formula, symmetry, method, result
Ni3Ga2Al, P4/mmm, optB86b-vdW, unit cell volume 72.18 Å³; number of formula units Z 1; volume per atom 12.03 Å³
Ba2Zn4AlGaSn2, Amm2, DFT-HSE06, unit cell volume (20 atoms) 485.8 Å³
rhombohedral Sc6WO12, R-3, DFT (LDA), unit cell volume (hexagonal axes) 621.0 Å³; number of formula units Z 3
trigonal TiMoSi2C4, P3m1, DFT-HSE06, unit cell volume 92.54 Å³; number of formula units Z 1
MoO(OH), Pmn21, r2SCAN+U, unit cell volume (Z = 2) 75.68 Å³
tetragonal KLiTe, P4/nmm, PET-OMat-S (machine-learned potential), unit cell volume 182.6 Å³; number of formula units Z 2; volume per atom 30.43 Å³
tetragonal CoRu2Ni3GeSi5, P4mm, MACE-MPA-0 (machine-learned potential), unit cell volume (Z = 1) 149.4 Å³
trigonal GaB3As3Sb, P3m1, SCAN, unit cell volume 134.9 Å³; number of atoms in the cell 8; volume per atom 16.86 Å³
trigonal strontium metaniobate, P-31m, B1WC, unit cell volume (Z = 1) 127.0 Å³; volume per atom 14.11 Å³
trigonal ordered TiS0.5Se0.75Te0.75, P3m1, rVV10, unit cell volume (12 atoms) 291.3 Å³
monoclinic Nb3Ge5As, C2, r2SCAN+rVV10, unit cell volume 289.4 Å³; number of formula units Z 2
monoclinic NaAlSe2O8, C2/m, DFT-r2SCAN, unit cell volume (Z = 2) 302.9 Å³
trigonal Cd2Be2SSe3, P3m1, DFT-HSE06, unit cell volume 175.1 Å³; number of formula units Z 1
hexagonal YNi3Si2, P6/mmm, DFT-PBEsol, unit cell volume (Z = 1) 81.68 Å³; volume per atom 13.61 Å³
B2 CaCd, Pm-3m, RPBE, unit cell volume (Z = 1) 58.93 Å³; volume per atom 29.47 Å³
hexagonal Li3Ti3Co6Pd, P63/mmc, DFT-PBE, unit cell volume 341.4 Å³; number of formula units Z 2
monoclinic zinc metastannate, C2/m, DFT-PBEsol, unit cell volume (20 atoms) 245.3 Å³
cubic tungsten, Fm-3m, DFT-PBEsol, unit cell volume 63.77 Å³; number of atoms in the cell 4
orthorhombic Ba2CdP2, Ibam, PET-OMat-S (machine-learned potential), unit cell volume (20 atoms) 627.7 Å³
hexagonal niobium diselenide, P63mc, r2SCAN+rVV10, unit cell volume 268.8 Å³; number of atoms in the cell 12
Fe3Co3Cd2C2, P4mm, PET-OMat-S (machine-learned potential), unit cell volume (Z = 1) 114.4 Å³
monoclinic Sr3Mg2CoO6, C2, DFT-HSE06, unit cell volume 366.3 Å³; number of formula units Z 2
monoclinic BaBS3, P21/c, DFT-r2SCAN, unit cell volume 519.0 Å³; number of formula units Z 4
orthorhombic ordered Ta0.5Nb0.5Pt3, Pmm2, PET-OMat-S (machine-learned potential), unit cell volume 127.3 Å³; number of atoms in the cell 8
AgInSe2, P3m1, DFT-r2SCAN, unit cell volume (Z = 1) 113.6 Å³
rhombohedral KSe3Cl, R3m, DFT (LDA), "unit cell volume (hexagonal axes, Z = 3) 432.5 Å³"
orthorhombic BaMg2O3, Immm, DFT-r2SCAN, unit cell volume (12 atoms) 158.1 Å³
rhombohedral MgPt6Ga8, R-3, DFT-r2SCAN, "unit cell volume (hexagonal axes, Z = 3) 742.0 Å³"
hexagonal La2V3Ni9As7, P-6, DFT-PBE, unit cell volume (21 atoms) 306.6 Å³
trigonal MoSiGe, P3212, DFT-HSE06, unit cell volume 125.8 Å³; number of formula units Z 3
nickel, -, DFT (LDA), unit cell volume (4 atoms) 40.18 Å³
RbBeAs, P21/m, r2SCAN+rVV10, unit cell volume 164.9 Å³; number of formula units Z 2